DFT results

Within r2SCAN meta-GGA, Sr2Bi2O2S3 (C2/m) is found to have an electron Frohlich coupling of 1.94, an electron polaron binding of 63 meV, an electron polaron mass of 0.70 m_e, a hole Frohlich coupling of 2.05, a hole polaron binding of 68 meV and a hole polaron mass of 0.88 m_e.